Within r2SCAN+rVV10, triclinic Nb₂SiTe₄ (P1̄) is found to have a lattice thermal conductivity along the a axis at 300 K from the Boltzmann transport equation with r2SCAN of 18.58 W/m·K, a lattice contribution to the thermal conductivity along b at 300 K (Boltzmann transport, r2SCAN meta-GGA) of 3.25 W/m·K, a κ_L along c at 300 K (r2SCAN-BTE) of 17.56 W/m·K, a cutoff MFP giving half of the total lattice thermal conductivity at 300 K by the BTE with the r2SCAN meta-GGA of 127.7 nm, an isotope-pure κ_ph at T = 300 K, averaged over directions (BTE, r2SCAN) of 13.00 W/m·K and a 4-phonon to total scattering rate ratio for heat-carrying modes (phonon BTE, r2SCAN, 300 K) of 2.3 %.

rhombohedral SbAlSe₃ (R3m) was studied in LDA, where its stiffness matrix element C33 equals 48.33 GPa, its stiffness matrix element C44 equals 16.35 GPa and its Hill-averaged Poisson ratio equals 0.279.

Within PBEsol+DMFT, tetragonal Ti₄Ir₂Co₄NiPtAl₄ (I4̄2m) (+1% uniaxial strain parallel to [001]) is found to have a highest long-lived on-site d-electron moment in the paramagnetic (PM) phase of 0.745 μB, a largest instantaneous d-shell magnetic moment of 1.561 μB and a quasi-particle mass in units of the bare band mass of 2.128.

Within r2SCAN+rVV10, monoclinic RbSn₄S₈ (C2/m) is found to have an EFG V_zz (Rb) of -3.23 ×10²¹ V/m², a Rb-site field-gradient asymmetry parameter of 0.05, a magnitude of C_Q(Rb) of 10.4 MHz and a maximum rubidium nuclear quadrupole resonance (NQR) frequency of 5.22 MHz.

Within HSE06+D3, monoclinic BiSbTe₂Br₂ (Pm) is found to have a calculated lowest direct bandgap of 1.550 eV.

R-3c Ga2O3(01-12) on P21 HfZrO4(001) [ferroelectric hafnia (100)] was studied in r2SCAN+rVV10, where its W_sep equals 2.43 J/m², its smallest cross-interface atomic separation equals 1.91 angstrom and its interface dipole equals -0.259 eV.

Within PBEsol, the (1 0 0) surface of orthorhombic Th₂Al₂C₃ (Pnnm) is found to have a surface energy σ of 1.6 J/m².

The (0 0 1) surface of tetragonal Sc₂CoGa₈ (P4/mmm) (treated as non-magnetic) was studied in r2SCAN, where its surface energy σ equals 1.1 J/m².

rhombohedral Ca₂Pd₃Sn₂ (R3m) was studied in OFR2, where its enthalpy of formation equals -0.7 eV atom⁻¹.

Cr substituting for Te (Cr_Te) in beta-thallium tellurite (in the growth limit that most favours this defect) was studied in r2SCAN+rVV10 with HSE06 band edges, where its formation energy (E_F = E_g/2) equals 1.39 eV.

tetragonal Ag₆MnSe₄ (I4̄2m) was studied in r2SCAN, where its EFG V_zz (Mn) equals -0.12 ×10²¹ V/m², its Mn-site field-gradient asymmetry parameter equals 0.14, its magnitude of C_Q(Mn) equals 0.988 MHz, its maximum manganese nuclear quadrupole resonance (NQR) frequency equals 0.295 MHz, its EFG V_zz (Se) equals -2.52 ×10²¹ V/m² and its Se-site field-gradient asymmetry parameter equals 0.28.

monoclinic GdNiO₂ (P2₁/m) was studied in r2SCAN, where its density equals 6.60 g/cc, its E_hull (compound itself excluded from the hull) equals 212 meV/atom and its cohesive energy (E_coh) equals 5.99 eV atom⁻¹.